When the (100) surface of Ba3SiCl2 (Immm) (4.7 Å film) is calculated with HSEsol, the computed direct band gap is 0.555 eV.
When Ag2ZnSiS2Se2 (C2) is calculated with PBEsol+U, the computed direct band gap is 0.908 eV.
When NaTl2NbSe4 (I-42m) is calculated with hybrid DFT (HSE06), the computed direct band gap is 2.465 eV.
We ran hybrid DFT (HSE06) on Rb2ZrCl2Br4 (C2/m) (uniaxial [010] strain of +2%, laterally clamped) and found that its computed direct band gap is 4.103 eV.
We ran hybrid DFT (HSE06) on akimotoite (MgSiO3) (R-3) (+4.5% uniaxial strain along [0001]) and found that its computed direct band gap is 7.736 eV. When unstrained MgSiO3 (enstatite, Pbca) is measured, the band gap is 8.8 eV (300 K, normal-incidence specular reflectance).
When HgMg4S5 (I-4) is calculated with hybrid DFT (HSE06), the computed direct band gap is 3.448 eV and the median energy of optical excitations is 7.689 eV.
We ran DD-r2SCANH on wurtzite ZnS (P63mc) and found that its computed direct band gap is 3.908 eV. In experiments on it, the band gap is 3.91 eV (2H, 2 K, gap at Gamma).
When Mg5Se2Te3 (I-4m2) (+1.6% strain applied along the [001] axis) is calculated with TM, the computed direct band gap is 2.466 eV.